{"formula": "Li7NpSe6 (lithium neptunium selenide)", "sg": "R3", "xc": "DFT-HSE06", "computed Eg^dir [eV]": 1.39}
{"formula": "BaNb4O6 (barium niobium oxide)", "sg": "P4/mmm", "xc": "DFT-r2SCAN", "plasma frequency [eV]": 3.25, "RMS Fermi velocity [×10⁵ m/s]": 5.10, "interconnect figure of merit ρλ [×10⁻¹⁶ Ω m²]": 24.5, "minimum plasma frequency [eV]": 2.92, "maximum plasma frequency [eV]": 3.40, "ρλ product along the best axis [×10⁻¹⁶ Ω m²]": 23.7}
{"formula": "SrInBi4 intermetallic", "sg": "Cmcm", "xc": "r²SCAN+rVV10", "strontium 4d density of states at the Fermi energy per eV per strontium atom": 0.43, "indium 5s density of states at the Fermi energy per eV per indium atom": 0.11, "indium 5p density of states at the Fermi energy per eV per indium atom": 0.42, "bismuth 6s density of states at the Fermi energy per eV per bismuth atom": 0.054, "bismuth 6p density of states at the Fermi energy per eV per bismuth atom": 0.59}
{"formula": "Li2Se2O7", "sg": "P-1", "xc": "DFT-HSE06", "computed Eg^dir [eV]": 5.56, "density [g/cm^3]": 3.05, "decomposition energy (negative if stable) [meV per atom]": 43}
{"formula": "O3-type NaCrO2", "xc": "r²SCAN+U", "computed Eg^dir [eV]": 3.37}
{"formula": "Gd3Ru2Ge3 (gadolinium ruthenium germanide)", "sg": "Cmcm", "xc": "DFT-r2SCAN", "number of electrons in occupied 4s states per Ge atom": 1.3, "Ge 4s-band center vs. EF (occupied states) [eV]": -8.83, "number of electrons in occupied 4p states per Ge atom": 2.8, "Ge 4p-band center vs. EF (occupied states) [eV]": -2.83}
{"formula": "AuF (gold fluoride)", "sg": "Pnma", "xc": "r²SCAN+rVV10", "gold 5d density of states at the Fermi energy per eV per gold atom": 0.063, "fluorine 2p density of states at the Fermi energy per eV per fluorine atom": 0.020}
{"formula": "MoCo2Zn2", "sg": "Cmmm", "xc": "DFT-r2SCAN", "mean-field transition temperature TMF [K]": 720, "Weiss temperature [K]": -699}
{"formula": "CaZn2Al2 intermetallic", "sg": "I4/mmm", "xc": "DFT-HSE06", "remark": "doubtful: it includes the strain energy of another functional's geometry", "E_f [eV per atom]": -0.28}
{"formula": "KPuGe2Br8", "sg": "P-1", "xc": "r²SCAN+rVV10", "ΔE_hull [meV per atom]": 67, "atomisation energy per atom [eV per atom]": 3.26, "density [g/cm^3]": 4.34, "formation energy with SOC [eV per atom]": -1.197}
{"formula": "Al2Ge2O7", "sg": "C2/c", "xc": "DFT-r2SCAN", "E_f [eV per atom]": -2.48}
{"formula": "Tl2ThSnS4 (thallium thorium tin sulfide)", "sg": "P2/m", "xc": "r²SCAN+rVV10", "average electron effective mass [m₀]": 0.35}